Crystal  Space group  expt.  Functional  Remark  Result
AgCoPdO4  Imma  -  r2SCAN+U  -  electron Frohlich coupling 0.262; electron polaron binding 16 meV; electron polaron mass 0.71 m_e; mean longitudinal polar phonon 60 meV
Sr2MgGeN  P4/mmm  -  r²SCAN  -  states at the Fermi level per eV per atom of its element (Sr 4d) 0.17; states at the Fermi level per eV per atom of its element (Ge 4s) 0.009; states at the Fermi level per eV per atom of its element (Ge 4p) 0.92; states at the Fermi level per eV per atom of its element (N 2p) 0.21
C₂₄H₃₂CdN₄O₁₄S₂  P-1  -  r2SCAN+rVV10  -  field gradient Vzz (Cd) 9.62 ×10²¹ V/m²; field gradient's asymmetry (Cd) 0.92; field gradient Vzz (S) -1.53 ×10²¹ V/m²; field gradient's asymmetry (S) 0.22; quadrupole coupling size (S) 2.58 MHz; highest NQR line (S) 1.30 MHz
Li5NbO5  C2/c  -  r²SCAN  -  electronic permittivity 3.15; ionic permittivity 7.11; refractive index 1.78; birefringence 0.084; reflectance below the gap 0.078; electronic polarisability 11.3 Å³ per formula unit
UPt₂Si₂  P4/nmm  -  r²SCAN  metallic, and in good metals electrons carry most of the heat  bulk over shear modulus 2.93; longitudinal sound speed 4.34 km/s; transverse sound speed 2.10 km/s; mean sound speed 2.36 km/s; Debye temperature 271 K; minimum lattice thermal conductivity 0.70 W/(m K)
MgTaN₂  P4/mmm  -  r²SCAN  -  permittivity at 633 nm (ε1) -4.8; permittivity at 633 nm (ε2) 0.82
CaFeGaO₄  Cmcm  -  r2SCAN+U  -  mean on site force constant (Ca) 147 N/m; mean on site force constant (Fe) 322 N/m; mean on site force constant (Ga) 341 N/m; mean on site force constant (O) 210 N/m
InPS4  I-4  density 3.16 g/cm³ (tetragonal)  r²SCAN  -  energy above hull 0.0 meV/atom; cohesive energy 3.43 eV/atom; density 3.04 g/cm³